Ag5BiS4 (Pmmn)
functional: r²SCAN
cell volume: 433.6 Å³
number of formula units Z: 2

LaYO3 (P3m1)
functional: SevenNet-l3i5 (machine-learned potential)
cell volume V (Z = 1): 76.53 Å³

FeWV2Ta2 (#99)
functional: PET-OMat-S (machine-learned potential)
cell volume V (Z = 1): 90.11 Å³

Bi3La5Br (#193)
functional: GGA-PBE
volume of the conventional unit cell: 575.3 Å³
number of formula units Z: 2

SnAuLa (#194)
functional: WC
cell volume (Z = 2): 155.2 Å³

In5N2As2Sb (#160)
functional: r²SCAN
unit cell volume (hexagonal axes, 30 atoms): 717.1 Å³

AlFeTc2 (#123)
functional: r²SCAN
cell volume V (4 atoms): 53.76 Å³
volume per atom: 13.44 Å³

GaAlZn2P2O2 (#7)
functional: r²SCAN
conventional cell volume: 249.3 Å³
number of formula units Z: 2

FeMoCr2 (#166)
functional: GGA-PBEsol
conventional cell volume (hexagonal axes): 145.9 Å³
number of atoms in the cell: 12

Ni8SiP2 (Immm)
functional: r²SCAN
unit cell volume: 235.2 Å³
number of formula units Z: 2

Y3Sc4S8 (C2/m)
functional: r²SCAN
unit cell volume: 614.7 Å³
number of atoms in the cell: 30

Zn3YN3 (#176)
functional: HSE
volume of the conventional unit cell (Z = 2): 195.9 Å³
volume per atom: 13.99 Å³

rock-salt potassium hydride
functional: GGA-PBEsol
unit cell volume (Z = 4): 176.0 Å³

Ir2WNb (#47)
functional: r²SCAN
conventional cell volume (Z = 1): 61.36 Å³

GaPd2Mn (#139)
functional: MACE-MPA-0 (machine-learned potential)
cell volume (8 atoms): 119.5 Å³
volume per atom: 14.94 Å³

PdNa2F4 (#14)
functional: r²SCAN
unit-cell volume (14 atoms): 187.7 Å³